Calculations on Cu$_{4}$Ni$_{2}$Sc in I4/mmm with r²SCAN yield a unit cell volume of 175.7 Å³ and a number of formula units Z of 2. Calculations on AgSb$_{2}$Br$_{12}$ in P$\bar{1}$ with optB88-vdW yield a unit cell volume of 438.8 Å³ and a number of formula units Z of 1. With PET-MAD-S 1.6 (machine-learned potential), we obtain for U2Nb in P6/mmm a unit cell volume (Z = 1) of 56.41 Å³ and a volume per atom of 18.80 Å³. With r2SCAN+rVV10, we obtain for TlKRb$_{2}$Te$_{4}$ in Pm a unit cell volume (Z = 1) of 294.4 Å³ and a volume per atom of 36.80 Å³. With r²SCAN, we obtain for K3AgF6 in P21/c a unit cell volume of 348.4 Å³, a number of atoms in the cell of 20 and a volume per atom of 17.42 Å³. Calculations on Zn$_{3}$Te$_{2}$Se in Cc with HSE yield a unit cell volume (24 atoms) of 646.8 Å³. Calculations on LiC6 in P6/mmm with r²SCAN yield a unit cell volume of 58.91 Å³ and a number of atoms in the cell of 7. Calculations on chalcopyrite MgSiAs$_{2}$ with LDA yield a unit cell volume of 366.7 Å³ and a number of formula units Z of 4. Calculations on Au2RuO3 in P6/mmm with r²SCAN yield a unit cell volume (12 atoms) of 175.1 Å³. Calculations on Sn$_{3}$TaSSe$_{7}$ in P3m1 with r2SCAN+D3(BJ) yield a unit cell volume (12 atoms) of 297.5 Å³ and a volume per atom of 24.79 Å³. With r²SCAN, we obtain for GaPt$_{3}$Y$_{2}$Ge$_{4}$ in P$\bar{4}$m2 a unit cell volume of 183.8 Å³, a number of atoms in the cell of 10 and a volume per atom of 18.38 Å³. With LAK, we obtain for ordered ZrSi$_{0.5}$Ge$_{0.5}$ in Pmmm a unit cell volume of 77.53 Å³ and a number of atoms in the cell of 4. With r²SCAN, we obtain for Ga$_{2}$ZnGeO$_{6}$ in Pna2$_{1}$ a unit cell volume (Z = 4) of 406.0 Å³. Calculations on Sc2InAlO6 in R3 with r²SCAN yield a unit cell volume (hexagonal axes) of 332.4 Å³, a number of formula units Z of 3 and a volume per atom of 11.08 Å³. With r²SCAN, we obtain for Ga$_{2}$Ni$_{3}$W in P4/mmm a unit cell volume (Z = 1) of 73.58 Å³. Calculations on FeCoNi2 in Fm-3m with r2SCAN+rVV10 yield a unit cell volume (Z = 4) of 178.2 Å³ and a volume per atom of 11.14 Å³. Calculations on hexagonal LaCl$_{3}$ with HSE yield a unit cell volume (8 atoms) of 215.4 Å³ and a volume per atom of 26.93 Å³. Calculations on NiPdCo in C2/m with GGA-PBEsol yield a unit cell volume (Z = 4) of 143.5 Å³ and a volume per atom of 11.95 Å³. Calculations on Pb$_{6}$SeTe$_{5}$ in C2/m with PET-OMAD-S (machine-learned potential) yield a unit cell volume of 781.6 Å³ and a number of formula units Z of 2. Calculations on BaSn3 in Pm-3m with SevenNet-l3i5 (machine-learned potential) yield a unit cell volume of 124.7 Å³ and a number of formula units Z of 1. Calculations on half-Heusler RuNbSb with r2SCAN+rVV10 yield a unit cell volume of 232.1 Å³, a number of formula units Z of 4 and a volume per atom of 19.34 Å³. Calculations on β-SeO$_{2}$ with SevenNet-0+D3(BJ) (machine-learned potential) yield a unit cell volume (12 atoms) of 176.7 Å³ and a volume per atom of 14.73 Å³. Calculations on In$_{3}$RuSc$_{6}$ in P2$_{1}$/m with r²SCAN yield a unit cell volume of 431.2 Å³, a number of formula units Z of 2 and a volume per atom of 21.56 Å³. Calculations on zinc-blende SiGe in F-43m with LDA yield a unit cell volume (8 atoms) of 164.7 Å³ and a volume per atom of 20.59 Å³. With GGA-PBEsol, we obtain for HgTe in F-43m a unit cell volume of 275.9 Å³, a number of formula units Z of 4 and a volume per atom of 34.49 Å³. With MACE-MPA-0 (machine-learned potential), we obtain for CoMnSb in I-4m2 (remark: not the ground state) a unit cell volume of 100.9 Å³ and a number of atoms in the cell of 6. Calculations on NbSn2PtSe8 in P2/m with rVV10 yield a unit cell volume (12 atoms) of 304.3 Å³. Calculations on Ti$_{4}$RbO$_{8}$ in Cm with r2SCAN+U yield a unit cell volume of 313.8 Å³ and a number of atoms in the cell of 26. With LDA, we obtain for NiPdGe in P4/nmm a unit cell volume (6 atoms) of 77.74 Å³. Calculations on YbPdSb in F-43m with GGA-PBEsol yield a unit cell volume of 276.4 Å³ and a number of formula units Z of 4. Calculations on Mg4PdZn2 in R-3m with GGA-PBEsol yield a unit cell volume (hexagonal axes, 21 atoms) of 382.7 Å³ and a volume per atom of 18.22 Å³. With r2SCAN+U, we obtain for InCoLaO$_{5}$ in Pmmm a unit cell volume of 114.2 Å³ and a number of formula units Z of 1.